First-principles data

With r2SCAN shifted to the HSE06 gap, we obtain for rhombohedral Li2ScIO6 (space group R3, #146) a lowest photon energy with direct absorption coefficient α_dir ≥ 1 μm⁻¹ of 4.98 eV, a calculated absorption onset relative to the band gap of 0.31 eV, a lowest photon energy with direct absorption coefficient α_dir ≥ 10 μm⁻¹ of 5.40 eV, a direct optical absorption coefficient α at λ = 589 nm of 0.00 per μm and a photovoltaic efficiency limit of a 0.5 μm film from direct optical transitions of 0.0 %.
Calculations on tetragonal ordered Pd4Te0.5S0.5 (space group P-4, #81) with HISS yield a V/N of 15.8 Å³/atom.
Calculations on Al(HPO4)(H2PO4)·4H2O (space group P21) with HSE06 yield a calculated smallest valence-to-conduction band separation at the same k-point of 7.69 eV and a calculated band gap including spin-orbit coupling of 7.67 eV.
With r2SCAN+rVV10, we obtain for orthorhombic strontium aluminum arsenide (Sr3AlAs3) (space group Cmce, #64) a formation energy per atom of -1.28 eV atom⁻¹.
With r²SCAN, we obtain for hexagonal titanium aluminum arsenide (Ti6AlAs2) (space group P-62m, #189) an imaginary dielectric function ε2 (interband only) at 3 eV of 15 and an imaginary dielectric function ε2 (interband only) at 5 eV of 7.1.
With r²SCAN, we obtain for NiCN2 (space group P63/mmc) (at 300 K) a cutoff frequency for 50% of the phonon heat transport of 101 1/cm and a cutoff frequency for 90% of the phonon heat transport of 213 1/cm.
With AM05, we obtain for tetragonal platinum silver phosphide (Pt5AgP) (space group P4/mmm, #123) a formation energy per atom of -0.21 eV atom⁻¹.
Calculations on cubic rubidium lithium europium iodide (Rb2LiEuI6) (space group Fm-3m, #225) with r2SCAN+rVV10 yield a Eu local moment of 6.45 μ_B and an I local moment of -0.06 μ_B.